Calculated properties

crystal & space group & theory & electron band mass [m_0] \\
\hline
BaGaSb & P3m1 & r2SCAN+rVV10 & 0.26 \\